## germanium dioxide (#62)
HSE06 hybrid DFT results
magnetic moment: 0.00 μB/formula unit

## RbTiO3 (C2/m)
r2SCAN meta-GGA results
magnetic moment: 0.00 μB/formula unit

## HfTa3PbB4 (#71)
r2SCAN meta-GGA results
magnetic moment: 0.00 μB/formula unit

## Ti2Sn (#194)
r2SCAN+rVV10 results
remark: the magnetic order is undecided
magnetic moment: 0.0 μB/formula unit

## CsCl-type PdBe
DFT (PBE) results
magnetic moment: 0.00 μB/formula unit

## Ba23Pb(BO3)8P8 (P3m1)
r2SCAN meta-GGA results
magnetic moment: 0.00 μB/formula unit

## CoMn (#123)
DFT-LDA results
magnetic moment: 0.00 μB/formula unit

## PbP (#107)
r2SCAN meta-GGA results
magnetic moment: 0.00 μB/formula unit

## lithium orthoantimonate (#12)
r2SCAN meta-GGA results
magnetic moment: 0.00 μB/formula unit

## Pr2Pt2In (P4/mbm)
DFT (PBEsol) results
remark: other calculations of this phase find no net moment
magnetic moment: 4.09 μB/formula unit

## Mn2FeNi (#123)
DFT (PBEsol) results
magnetic moment: 7.41 μB/formula unit

## MoBr2F2 (#65)
rev-vdW-DF2 results
magnetic moment: 1.17 μB/formula unit

## SiTe2 (Ibam)
HSE06 hybrid DFT results
magnetic moment: 0.00 μB/formula unit

## CuInSnS4 (#74)
r2SCAN+rVV10 results
magnetic moment: 0.00 μB/formula unit

## Tl2NiF4 (#139)
r2SCAN+U results
magnetic moment: 0.00 μB/formula unit

## Ca7Mg3O10 (P1)
r2SCAN+U results
magnetic moment: 0.00 μB/formula unit